Q: What does r2SCAN+SOC give for CoZrGe [Pnma]?
A: The DOS near EF (about ±0.4 eV) is 0.667 states/eV per atom.

Task: estimate the EV93 result for MgGeSnS3 [P3m1] (remark: doubtful).
Answer: me* 0.35 m0